First-principles data

Calculations on Ni$_{6}$InSb (P$\bar{6}$m2) with PBEsol+SOC (remark: doubtful: it includes the strain energy of another functional's geometry) yield a mixing energy relative to Ni$_{3}$In and Ni$_{3}$Sb in the P63/mmc structure of -24.33 meV per atom.